DFT results

| compound | symmetry | theory | remark | formation energy [eV/atom] |
|---|---|---|---|---|
| KLi2VS4 | Ama2 | r2SCAN+rVV10 | - | -1.29 |
| Mg$_{3}$AgZn$_{2}$ | P4/mmm, tetragonal | PET-MAD-S 1.6 (machine-learned potential) | - | -0.14 |
| BaSc2Te4 | Pnma | r²SCAN | - | -1.66 |
| BaLaSbO5 | P21/c | r²SCAN | - | -2.71 |
| Ti$_{5}$N$_{3}$H$_{2}$ | R$\bar{3}$m, rhombohedral | r²SCAN | - | -1.38 |
| C18H32Cl2N12O4Zn | P-1 | r2SCAN+rVV10 | - | -0.30 |
| Ba6Ni2S3O5 | C2 | PBEsol | - | -1.92 |
| Ti$_{4}$MnRh | P4/mmm, tetragonal | r²SCAN | - | -0.33 |
| FeBON | Pmc2$_{1}$, orthorhombic | r²SCAN | - | -1.14 |
| CaMgLa$_{2}$ | P4/mmm, tetragonal | WC | doubtful: it includes the strain energy of another functional's geometry | 0.03 |
| B7N5P2 | R3m | PBEsol | - | -0.65 |
| Mg$_{3}$PdAu$_{4}$ | P4/mmm, tetragonal | r²SCAN | - | -0.53 |